Simulation summary

At the HSEsol level, tetragonal ordered Sc0.5Al0.5N [P-4m2] (+1.5% biaxial strain in the (100) plane, other dimensions held) shows a calculated minimum direct band gap of 4.170 eV.